| formula | symmetry | case | theory | remark | acceptor level position above E_v [eV] | depth of the defect's deepest level from the nearer band edge [eV] |
|---|---|---|---|---|---|---|
| Bi2ZrO5 | Pnma | Zn on Bi's site | a hydrogen-like model (on r2SCAN's band mass) | a hydrogen-like estimate | 0.00 | 0.00 |